{"formula": "Sc4Co2RhZn", "sg": "R-3m", "xc": "r2SCAN", "magnetic moment [μB per formula unit]": 0.00}
{"formula": "cubic RuSe₂", "xc": "r2SCAN", "magnetic moment [μB/formula unit]": 0.00}
{"formula": "Rb3Au3Zn4", "sg": "P-3m1", "xc": "r2SCAN", "net magnetic moment [μB/formula unit]": 0.00}
{"formula": "ZrNb₃Fe₈", "sg": "P3m1, trigonal", "xc": "r2SCAN", "total magnetic moment [μB per formula unit]": 16.81}
{"formula": "Na₃NpBr₆", "sg": "P2₁/c, monoclinic", "xc": "r2SCAN+U", "magnetic moment [μB per formula unit]": 4.0}
{"formula": "CeLuGa₂O₆", "sg": "R32, rhombohedral", "xc": "PBEsol", "remark": "another spin order may be lower", "net moment [μB/formula unit]": 1.00}
{"formula": "MnPd6Au2", "sg": "C2/m", "xc": "r2SCAN", "total magnetic moment [μB/formula unit]": 5.45}
{"formula": "AgBi2Te4", "sg": "C2/m", "xc": "r2SCAN", "magnetic moment per formula unit [μB]": 0.00}
{"formula": "CdAlPSe", "sg": "R3m, rhombohedral", "xc": "r2SCAN", "magnetic moment [μB per formula unit]": 0.00}
{"formula": "K2YBiTe4", "sg": "P2/m", "xc": "r2SCAN+rVV10", "total magnetic moment [μB/formula unit]": 0.00}
{"formula": "ZrGeTe", "sg": "P4/nmm, tetragonal", "xc": "r2SCAN", "magnetic moment [μB/formula unit]": 0.00}
{"formula": "Cu₃Fe₂O₈", "sg": "R3m, rhombohedral", "xc": "r2SCAN", "total magnetic moment per formula unit [μB]": 3.00}
{"formula": "LaGdH2I4", "sg": "C2/m", "xc": "HSE03", "remark": "another spin order may be lower", "net moment [μB/formula unit]": 7.00}
{"formula": "Er₃Ru₂GaGe₂", "sg": "C2/m, monoclinic", "xc": "r2SCAN", "remark": "4f moments left out", "total magnetization [μB per formula unit]": 0.00}
{"formula": "W2VTe4Se2", "sg": "P3m1", "xc": "PBEsol+SOC", "remark": "another spin order may be lower", "net moment [μB/formula unit]": 0.86}
{"formula": "La₃O₃TeI", "sg": "P4/nmm, tetragonal", "xc": "r2SCAN+rVV10", "total magnetic moment [μB per formula unit]": 0.00}